Simulation summary

compound  symmetry  method  result  measured
orthorhombic HfTi5Rh6  Immm, no. 71  r2SCAN  energy above hull (E_hull) 22 meV atom⁻¹; energy of cohesion 6.02 eV per atom; total DOS at the Fermi energy 0.78 per eV per atom; bare electronic specific heat coefficient γ 22.1 mJ/(mol K²); D_calc 9.48 g cm⁻³; formation energy per atom including spin-orbit coupling -0.818 eV per atom  -
monoclinic PdAu3Al  C2/m, no. 12  r2SCAN  energy above hull (E_hull) 52 meV atom⁻¹; energy of cohesion 3.91 eV per atom; total DOS at the Fermi energy 0.28 per eV per atom; bare electronic specific heat coefficient γ 3.30 mJ/(mol K²); D_calc 14.67 g cm⁻³; formation energy per atom including spin-orbit coupling -0.327 eV per atom  -
hexagonal LaMg3  P6_3/mmc, no. 194  r2SCAN  energy above hull (E_hull) 58 meV atom⁻¹; energy of cohesion 2.36 eV per atom; total DOS at the Fermi energy 0.90 per eV per atom; bare electronic specific heat coefficient γ 8.44 mJ/(mol K²); D_calc 3.19 g cm⁻³  LaMg3 (Fm-3m): Sommerfeld coefficient = 3.7 mJ/(mol K²) (specific heat)
monoclinic BaSrPdO3  C2/m, no. 12  r2SCAN  constant-volume heat capacity at 50 K 33.6 J/(mol K); constant-volume heat capacity at 100 K 75.6 J/(mol K); constant-volume heat capacity at 200 K 114.6 J/(mol K); constant-volume heat capacity at 298 K 130.2 J/(mol K); constant-volume heat capacity at 600 K 144.0 J/(mol K); constant-volume heat capacity at 1000 K 147.6 J/(mol K)  -